When LaIr2Al3 (P6/mmm) is calculated with r²SCAN, the N(EF) is 0.40 per eV per atom.
When Sc2CS (No. 166) is calculated with r²SCAN, the N(EF) is 0.028 per eV per atom.
We ran r²SCAN on HfNiIrIn (F-43m) and found that its N(EF) is 0.31 per eV per atom.
We ran r2SCAN+rVV10 on Nb2VSe2S4 (No. 156) and found that its N(EF) is 0.32 per eV per atom.